formula	symmetry	method	result
orthorhombic BiMnS2Cl	Pnma	r2SCAN meta-GGA	largest spin magnetic moment in an atom-centered sphere 4.34 μB; ΔE (lowest non-altermagnetic order minus lowest altermagnetic order) -4.1 meV per magnetic atom
tetragonal SrLaCuO4 (strontium lanthanum copper oxide)	I4mm	r2SCAN meta-GGA	largest spin magnetic moment in an atom-centered sphere 0.77 μB
monoclinic K2CrTe3O12	C2/m	r2SCAN meta-GGA	largest spin magnetic moment in an atom-centered sphere 1.63 μB
tetragonal Fe2Ni9Sb (iron nickel antimonide)	P4/mmm	r2SCAN meta-GGA	largest spin magnetic moment in an atom-centered sphere 3.23 μB
tetragonal Cr4Ru intermetallic	I4/m	r2SCAN meta-GGA	largest spin magnetic moment in an atom-centered sphere 2.39 μB; ΔE (lowest non-altermagnetic order minus lowest altermagnetic order) -290 meV per magnetic atom
monoclinic Gd3BiO3 (gadolinium bismuth oxide)	C2/m	r2SCAN meta-GGA	largest spin magnetic moment in an atom-centered sphere 6.86 μB
cubic ScTiZnGa intermetallic	F-43m	r2SCAN meta-GGA	largest spin magnetic moment in an atom-centered sphere 1.03 μB
trigonal CoPt2 intermetallic	P-3m1	r2SCAN meta-GGA	largest spin magnetic moment in an atom-centered sphere 2.19 μB
orthorhombic Sc2MnC3 (scandium manganese carbide)	Pbam	r2SCAN meta-GGA	largest spin magnetic moment in an atom-centered sphere 2.19 μB; ΔE (lowest non-altermagnetic order minus lowest altermagnetic order) -46 meV per magnetic atom
monoclinic Ba8CuIn2 intermetallic	C2/m	r2SCAN meta-GGA	largest spin magnetic moment in an atom-centered sphere 0.06 μB
rhombohedral CaMnSe2 (calcium manganese selenide)	R-3m	r2SCAN meta-GGA	largest spin magnetic moment in an atom-centered sphere 4.49 μB
tetragonal FeIn2Te4 (iron indium telluride)	I-42m	r2SCAN+rVV10	largest spin magnetic moment in an atom-centered sphere 3.34 μB